Calculated properties

crystal	space group	functional	calculated E_gap [eV]
C12H11CdCl2N5O3	P-1	r²SCAN+rVV10	2.43